Simulation summary

Task: estimate the PBEsol+DMFT result for Ti3Se5Te in R3 (on the lattice of Hf3Se5Te).
Answer: max. long-lived d moment (PM state) 0.059 μ_B and instantaneous d-shell moment (maximum over sites) 1.449 μ_B

Task: estimate the r2SCAN result for Pr3Si2S8Br in C2/c.
Answer: a-axis hole mass m_h,a 1.3 m0, m_h* along b 3.0 m0 and hole effective mass perpendicular to the ab plane 4.3 m0